- InAgCuCa in F-43m, #216: GGA-PBEsol electronic density of states near the Fermi level (within about 0.2 eV) 0.446 states/eV per atom, Fermi-surface average of v_F 7.758 10⁵ m/s, isotropic shear modulus μ (Hill approximation) 19.06 GPa, polycrystalline Young's modulus (Hill) 52.31 GPa, C11 89.04 GPa, C12 57.85 GPa